When Li2Ta3Nb3O16 in C2 is calculated with DFT-LDA (remark: doubtful: it includes the strain energy of another functional's geometry), the ΔE_mix vs. C2/c LiTa3O8 and C2/c LiNb3O8 is -0.094 meV per atom.